First-principles data

Task: estimate the r²SCAN result for Ca₄Pd₂AgAu (R3̄m, rhombohedral).
Answer: unit cell volume (hexagonal axes) 549.6 Å³ and number of atoms in the cell 24

Q: What does rigid-ion Morse (force field) give for ordered Sr₀.₅Ca₀.₅TiO₃ (Pmm2, orthorhombic) (remark: doubtful)?
A: The unit cell volume (10 atoms) is 117.3 Å³.

Q: What does r²SCAN give for Zr2Mo2C3 (C2/m)?
A: The unit cell volume is 184.1 Å³ and the number of formula units Z is 2.

Q: What does GGA-PBEsol give for ordered Hf₀.₅Zr₀.₅N (Pmmn, orthorhombic)?
A: The unit cell volume is 92.73 Å³ and the number of atoms in the cell is 8.

Task: estimate the MACE-MPA-0 (machine-learned potential) result for TaSbS₅ (I4mm, tetragonal).
Answer: unit cell volume 496.5 Å³ and number of atoms in the cell 14

Task: estimate the r²SCAN result for Ti₁₁Mo₅N₁₅ (I4mm, tetragonal).
Answer: unit cell volume (Z = 2) 609.5 Å³

Task: estimate the PET-OMat-S (machine-learned potential) result for ordered Sn₀.₅Si₀.₅C₄ (P1, triclinic).
Answer: unit cell volume 82.91 Å³ and number of atoms in the cell 10

Task: estimate the r²SCAN result for BaBS₃ (P1, triclinic).
Answer: unit cell volume (Z = 2) 257.8 Å³ and volume per atom 25.78 Å³

Q: What does optB88-vdW give for SnZnSe₂ (P6₃mc, hexagonal)?
A: The unit cell volume (Z = 2) is 222.9 Å³.

Q: What does HSE give for TaMnFeSn (F4̄3m, cubic)?
A: The unit cell volume (16 atoms) is 223.8 Å³.

Task: estimate the GGA-PBEsol result for Al₂In₂BN₂As₃ (Pm, monoclinic).
Answer: unit cell volume (Z = 2) 349.9 Å³

Task: estimate the r2SCAN+rVV10+SOC result for YSeF (P6̄m2, hexagonal).
Answer: unit cell volume 54.18 Å³ and number of atoms in the cell 3

Q: What does PET-MAD-S 1.6 (machine-learned potential) give for Ta₂CSi (R3̄m, rhombohedral)?
A: The unit cell volume (hexagonal axes) is 164.8 Å³ and the number of formula units Z is 3.

Q: What does optPBE-vdW give for Sc2SeTe (R3m)?
A: The unit cell volume (hexagonal axes) is 282.3 Å³, the number of atoms in the cell is 12 and the volume per atom is 23.53 Å³.

Task: estimate the HSE result for MgGeSe2 (P-3m1).
Answer: unit cell volume 87.32 Å³, number of atoms in the cell 4 and volume per atom 21.83 Å³

Task: estimate the MACE-MPA-0 (machine-learned potential) result for Hf₂MoCd (P4/mmm, tetragonal).
Answer: unit cell volume (4 atoms) 80.01 Å³

Q: What does GGA-PBEsol give for ordered In₀.₅Ga₀.₅N (I4̄2d, tetragonal)?
A: The unit cell volume (16 atoms) is 212.7 Å³.

Q: What does r²SCAN give for BaSr₃Rh₄Co₄Sn₈ (I4mm, tetragonal)?
A: The unit cell volume is 856.5 Å³, the number of formula units Z is 2 and the volume per atom is 21.41 Å³.

Task: estimate the r²SCAN result for Ba₃Ag₈ (Immm, orthorhombic).
Answer: unit cell volume (22 atoms) 610.9 Å³

Q: What does SevenNet-l3i5+D3(BJ) (machine-learned potential) give for In₄Te₅O (Cm, monoclinic)?
A: The unit cell volume (20 atoms) is 670.9 Å³.

Task: estimate the SevenNet-l3i5 (machine-learned potential) result for Ba₂AgAuO₄ (C2/m, monoclinic).
Answer: unit cell volume (Z = 2) 300.4 Å³

Task: estimate the r2SCAN+rVV10 result for PbBi2HgTe5 (R3m).
Answer: unit cell volume (hexagonal axes) 939.6 Å³, number of formula units Z 3 and volume per atom 34.80 Å³

Task: estimate the r²SCAN result for MgRuSi2O6 (C2/m).
Answer: unit cell volume 212.5 Å³ and number of formula units Z 2

Task: estimate the RPBE result for Rb₂ZrF₆ (P3̄m1, trigonal).
Answer: unit cell volume (Z = 1) 187.5 Å³